First-principles data

crystal & space group & functional & result \\
\hline
Zn$_{3}$PdHf$_{2}$ & P6/mmm & DFT (r2SCAN) & nearest-neighbour spacing d(Zn–Zn) 2.46 Å; nearest-neighbour Pd–Zn distance 2.54 Å; nearest-neighbour Hf–Zn distance 2.90 Å; nearest-neighbour Hf–Pd distance 2.93 Å \\
Cr(Se2O5)(HSeO3) & P21/c & r²SCAN+U & nearest-neighbour H–O distance 1.00 Å; nearest-neighbour Se–O distance 1.67 Å; nearest-neighbour Cr–O distance 1.97 Å \\